* PtGeSe (space group Pca21), (100) facet: the study of adsorption in HSE06 (starting from r2SCAN+rVV10's structures) E_ads(O) from HSE06 1.53 eV, E_ads(S) from HSE06 -0.39 eV, oxygen adsorption energy minus sulfur adsorption energy with the HSE06 hybrid functional 1.93 eV